Calculated properties

With r2SCAN meta-GGA, we obtain for cubic CrFe<sub>3</sub>Te<sub>4</sub> in P-43m, #215 (remark: another spin order may be lower) a total spin moment of 11.79 μB per formula unit.
With PBE+U, we obtain for monoclinic Co<sub>3</sub>K<sub>2</sub>O<sub>6</sub>Rb<sub>2</sub> in C2/m, #12 (remark: another spin order may be lower) a total spin moment of 5.00 μB per formula unit.